DFT results

r²SCAN+rVV10 run on Bi8Ga15AuP8 in C2 finished: total magnetic moment = 0.00 μB/formula unit
HSE06 run on In2TeO6 in P321 finished: total magnetic moment = 0.00 μB/formula unit
rev-vdW-DF2 run on BiSbTe2 in P3m1 finished: total magnetic moment = 0.00 μB/formula unit
r²SCAN+rVV10 run on In3SBr7 in P3m1 finished: total magnetic moment = 0.00 μB/formula unit
r²SCAN+rVV10 run on KOF in I4mm finished: total magnetic moment = 0.00 μB/formula unit
r²SCAN+rVV10 run on PdCsSb in P4/nmm finished: total magnetic moment = 0.00 μB/formula unit
AM05 run on HfVN2 in I41/amd (remark: not the ground state) finished: total magnetic moment = 1.18 μB/formula unit
rVV10 run on CoC4N2H8O4 in C2/m (remark: another spin order may be lower) finished: total magnetic moment = 3.00 μB/formula unit
r²SCAN+rVV10 run on TlGeI2Br in Pc finished: total magnetic moment = 0.00 μB/formula unit
r2SCAN run on PmPb3NaO5 in P21/m (remark: 4f moments left out) finished: total magnetic moment = 0.00 μB/formula unit
HSE12s run on ZnNiCoSi in F-43m (remark: doubtful; another spin order may be lower) finished: total magnetic moment = 1.79 μB/formula unit
HSE06 run on PuB2C in R-3m finished: total magnetic moment = 4.72 μB/formula unit
r²SCAN+rVV10 run on Li3Cs2I5 in C2/m finished: total magnetic moment = 0.00 μB/formula unit
r²SCAN+rVV10 run on Rb2SiI6 in P4/mnc finished: total magnetic moment = 0.00 μB/formula unit
r2SCAN run on IrMnAs in P21/m (remark: the magnetic order is undecided) finished: total magnetic moment = 0.00 μB/formula unit
r²SCAN+rVV10 run on InYTe2 in R3m finished: total magnetic moment = 0.00 μB/formula unit
PBE run on In3Mn14Sr2 in R-3 finished: total magnetic moment = 0.13 μB/formula unit
LDA+SOC run on MnWV4 in F-43m (remark: another spin order may be lower) finished: total magnetic moment = 1.64 μB/formula unit
HSE06+D3 run on Sn3Zn2Te5 in R3m finished: total magnetic moment = 0.00 μB/formula unit
HSE06 run on CrAl3Zn2O8 in R-3m finished: total magnetic moment = 0.00 μB/formula unit
r2SCAN run on BiPbAlGaMgLi in Pm finished: total magnetic moment = 0.00 μB/formula unit
r2SCAN run on Pt14NiMo in P4/mmm finished: total magnetic moment = 0.00 μB/formula unit
r2SCAN run on LiErO2 in I41/amd (remark: 4f moments left out) finished: total magnetic moment = 0.00 μB/formula unit
r2SCAN run on Si2P2Se in Cmc21 finished: total magnetic moment = 0.00 μB/formula unit
r2SCAN run on Sn2Li5 in R-3m finished: total magnetic moment = 0.00 μB/formula unit
r2SCAN run on FeMn3P4 in Pm finished: total magnetic moment = 0.00 μB/formula unit
r²SCAN+rVV10 run on three-layer Aurivillius Ti3Bi2La2O12 finished: total magnetic moment = 0.00 μB/formula unit
r²SCAN+U run on In2NiGeO6 in P1 finished: total magnetic moment = 0.00 μB/formula unit
OFR2 run on CrSe in P63/mmc (remark: not the ground state) finished: total magnetic moment = 3.92 μB/formula unit
r²SCAN+rVV10 run on Mo4KS8 in P-1 finished: total magnetic moment = 0.00 μB/formula unit
r2SCAN run on MoB2 in P63/mmc finished: total magnetic moment = 0.00 μB/formula unit
HSE06 run on CdHgMg2S4 in I-42m finished: total magnetic moment = 0.00 μB/formula unit